formula  space group  system  theory  result
Gd2Cr2C3  C2/m  -  r²SCAN  single-crystal elastic constant C11 247 GPa; single-crystal elastic constant C12 97.1 GPa; single-crystal elastic constant C13 96.4 GPa; single-crystal elastic constant C22 218 GPa; single-crystal elastic constant C23 106 GPa; single-crystal elastic constant C33 253 GPa
CrB-type vanadium monoboride  -  neutral B vacancy defect (Va_B), B-rich  r²SCAN  formation energy of the unrelaxed defect 3.38 eV; Δμ_tot 0.0 Bohr magnetons